First-principles data

- Al2Sr2GeO7 in P2_1, conduction-band electrons: r²SCAN + spin-orbit coupling Seebeck coefficient α for a doping density of 1e+18/cm³ at 900 K -534 uV/K, Seebeck coefficient α for a doping density of 1e+19/cm³ at 900 K -338 uV/K, Seebeck coefficient α for a doping density of 1e+20/cm³ at 900 K -156 uV/K
- covellite CuS in P63/mmc, electrons: HSE06 + spin-orbit coupling Seebeck coefficient α for a doping density of 1e+18/cm³ at 900 K 15 uV/K, Seebeck coefficient α for a doping density of 1e+19/cm³ at 900 K 15 uV/K, Seebeck coefficient α for a doping density of 1e+20/cm³ at 900 K 16 uV/K, Seebeck coefficient α for a doping density of 1e+21/cm³ at 900 K 19 uV/K
- melilite-type ZnCa2Ge2O7, holes: HSE06 + spin-orbit coupling Seebeck coefficient α for a doping density of 1e+18/cm³ at 900 K 818 uV/K, Seebeck coefficient α for a doping density of 1e+19/cm³ at 900 K 619 uV/K, Seebeck coefficient α for a doping density of 1e+20/cm³ at 900 K 421 uV/K, Seebeck coefficient α for a doping density of 1e+21/cm³ at 900 K 223 uV/K
- Zn2TeSe in Cm, electrons: r²SCAN + spin-orbit coupling Seebeck coefficient α for a doping density of 1e+18/cm³ at 900 K -378 uV/K, Seebeck coefficient α for a doping density of 1e+19/cm³ at 900 K -194 uV/K, Seebeck coefficient α for a doping density of 1e+20/cm³ at 900 K -89 uV/K
- tetragonal Ruddlesden-Popper Sr3Hf2O7 in I4/mmm, holes: HSE06 + spin-orbit coupling Seebeck coefficient α for a doping density of 1e+18/cm³ at 900 K 811 uV/K, Seebeck coefficient α for a doping density of 1e+19/cm³ at 900 K 613 uV/K, Seebeck coefficient α for a doping density of 1e+20/cm³ at 900 K 416 uV/K, Seebeck coefficient α for a doping density of 1e+21/cm³ at 900 K 229 uV/K
- Ir-Al compound IrAl3 in P6_3/mmc, conduction-band electrons: HSE06 + spin-orbit coupling Seebeck coefficient α for a doping density of 1e+18/cm³ at 900 K -8 uV/K, Seebeck coefficient α for a doping density of 1e+19/cm³ at 900 K -8 uV/K, Seebeck coefficient α for a doping density of 1e+20/cm³ at 900 K -8 uV/K, Seebeck coefficient α for a doping density of 1e+21/cm³ at 900 K -8 uV/K
- InAgGeTe4 in I-4, conduction-band electrons: r²SCAN + spin-orbit coupling (remark: The undoped crystal's own electrons and holes change the coefficient by 10 μV/K or more up to 10¹⁹ per cm³ at 900 K, and the second set's often at heavier doping and lower temperature too. Those values hang on the gap, and on giving electrons and holes the same relaxation time. r2SCAN usually makes a gap too narrow. HSE06 gives these bands a gap of 1.10 eV) Seebeck coefficient α for a doping density of 1e+18/cm³ at 900 K -181 uV/K, Seebeck coefficient α for a doping density of 1e+19/cm³ at 900 K -447 uV/K, Seebeck coefficient α for a doping density of 1e+20/cm³ at 900 K -276 uV/K, Seebeck coefficient α for a doping density of 1e+21/cm³ at 900 K -117 uV/K
- ThGeO4 in I4_1/amd, holes: r²SCAN + spin-orbit coupling Seebeck coefficient α for a doping density of 1e+18/cm³ at 900 K 821 uV/K, Seebeck coefficient α for a doping density of 1e+19/cm³ at 900 K 623 uV/K, Seebeck coefficient α for a doping density of 1e+20/cm³ at 900 K 424 uV/K, Seebeck coefficient α for a doping density of 1e+21/cm³ at 900 K 224 uV/K